Computed values

## ordered Ba<sub>0.5</sub>Ca<sub>0.5</sub>TiO<sub>3</sub> [P4/mmm, no. 123], using the BaSrTi<sub>2</sub>O<sub>6</sub> cell parameters
LAK results
theoretical direct band gap: 2.618 eV